Within DFT-HSE06, a (10-10) film of CdO (about 13 Å thick, with S for the outermost O) is found to have a calculated band gap of 0.25 eV. Ca2 Ga1 Mg1 N1 [P4/mmm] was studied in DFT-r2SCAN, where its elastic constant (C11) equals 110 GPa, its elastic constant (C12) equals 25.5 GPa, its elastic constant (C13) equals 37.3 GPa, its elastic constant (C33) equals 130 GPa, its elastic constant (C44) equals 55.0 GPa and its elastic constant (C66) equals 29.7 GPa. B2 C8 Hg1 N8 [P-3m1] (at 0.5 gigapascals) was studied in HSE06+D3, where its change in volume equals -2.710 %. Within DFT-r2SCAN, Ca3TaNb2N6 [C2/m] is found to have a resistivity times mean free path along worst axis of 22.5 ×10⁻¹⁶ Ω m². Within r²SCAN with HSE06 band edges, a gallium interstitial in monoclinic gallium sesquisulfide (defect formation energy minimized over growth conditions) (remark: further charges may be stable) is found to have a formation energy with Fermi level at valence band top (charge +3) of -1.87 eV, a formation energy with Fermi level at valence band top (charge +2) of -0.38 eV, a formation energy with Fermi level at valence band top (charge +1) of 0.91 eV, a formation energy with Fermi level at valence band top (charge 0) of 3.15 eV, a formation energy with Fermi level at valence band top (charge -1) of 5.52 eV and a formation energy with Fermi level at valence band top (charge -2) of 8.71 eV. Within r²SCAN+rVV10, Be1 O5 Se2 [P-1] is found to have a mean electron effective mass of 1.20 m_e. Within DFT-r2SCAN, BaCaOTe [P63mc] is found to have a volume of 31.0 Å³/atom. Bi1 Br1 Mn1 Se2 [Pnma] was studied in r²SCAN+rVV10, where its hole mass (along b) equals 1.4 m_e, its hole mass (along c) equals 1.7 m_e and its hole mass (along a) equals 2.2 m_e.